DFT results

* Bi3InMo2O12 in C2/c: r2SCAN meta-GGA EFG Vzz (In) -8.45 ×10²¹ V/m², indium electric field gradient (EFG) asymmetry parameter 0.07, size of the In NMR quadrupolar coupling CQ 158 MHz, highest nuclear quadrupole resonance frequency of indium 26.3 MHz, EFG Vzz (Mo) 4.61 ×10²¹ V/m², molybdenum electric field gradient (EFG) asymmetry parameter 0.53
* BaSeO4 in Pnma: r2SCAN meta-GGA EFG Vzz (Ba) 7.21 ×10²¹ V/m², barium electric field gradient (EFG) asymmetry parameter 0.88, size of the Ba NMR quadrupolar coupling CQ 41.1 MHz, highest nuclear quadrupole resonance frequency of barium 23.0 MHz, EFG Vzz (Se) -1.06 ×10²¹ V/m², selenium electric field gradient (EFG) asymmetry parameter 0.43
* Sc4GaSbO in Cmcm, no. 63: r2SCAN meta-GGA scandium 3d density of states at the Fermi energy per eV per scandium atom 0.83, gallium 4s density of states at the Fermi energy per eV per gallium atom 0.008, gallium 4p density of states at the Fermi energy per eV per gallium atom 0.28, antimony 5s density of states at the Fermi energy per eV per antimony atom 0.006, antimony 5p density of states at the Fermi energy per eV per antimony atom 0.096, oxygen 2p density of states at the Fermi energy per eV per oxygen atom 0.041
* Ba3Ge6O9N4 in P3, no. 143: r2SCAN meta-GGA highest polar LO phonon frequency 892 1/cm
* AuCu5 (100) in Cmmm, no. 65, 3.7 Å slab: HSE06 hybrid DFT electronic DOS in a window of about ±0.2 eV centered on the Fermi energy 0.250 states/eV per atom
* CoMnAlO4 in P4122, no. 91: r2SCAN+U size of the Mn NMR quadrupolar coupling CQ 39.0 MHz, highest nuclear quadrupole resonance frequency of manganese 10.5 MHz, EFG Vzz (Al) 1.79 ×10²¹ V/m², aluminum electric field gradient (EFG) asymmetry parameter 0.41, size of the Al NMR quadrupolar coupling CQ 6.34 MHz, highest nuclear quadrupole resonance frequency of aluminum 1.84 MHz
* Ba6Pt2P in C2/m: r2SCAN+rVV10 occupation n_5p per Ba atom 6.0, occupied Ba 5p band centre relative to EF -14.19 eV, occupation n_5d per Pt atom 9.5, occupied Pt 5d band centre relative to EF -3.04 eV, occupation n_3p per P atom 5.0, occupied P 3p band centre relative to EF -1.94 eV
* Ca3AgIn2 (110) in P4/mmm, no. 123, 13.1 Å slab: vdW-DF3-opt2 E_vac − EF 3.5 eV